DFT results

crystal; space group; functional; result
BaAu2SiSe4; I222; r²SCAN; "volume of the conventional unit cell (16 atoms) 445.4 Å³; volume per atom 27.84 Å³"
18R-ZnS; R3m; rev-vdW-DF2; "volume of the conventional unit cell (hexagonal axes) 721.4 Å³; number of formula units Z 18"
HfTa; P-3m1; GGA-PBEsol; volume of the conventional unit cell (4 atoms) 78.41 Å³
LaPt2Mg2; P4/mmm; HSE; "volume of the conventional unit cell 106.2 Å³; number of atoms in the cell 5; volume per atom 21.25 Å³"
AgGaSeS; I212121; LDA; "volume of the conventional unit cell 349.3 Å³; number of formula units Z 4"
Sb4TeSe5; C2/m; r²SCAN+rVV10; "volume of the conventional unit cell 561.0 Å³; number of formula units Z 2; volume per atom 28.05 Å³"
Mn2V3O8; C2/m; HSE; "volume of the conventional unit cell 284.2 Å³; number of formula units Z 2"
La8SiGeP4Se2; P-1; GGA-PBEsol; "volume of the conventional unit cell 440.2 Å³; number of formula units Z 1"